Calculations on ZrCoRhGa [F-43m] with r²SCAN yield a R at λ = 450 nm of 48 %, a R at λ = 550 nm of 47 %, a R at λ = 633 nm of 44 % and a R at λ = 650 nm of 44 %.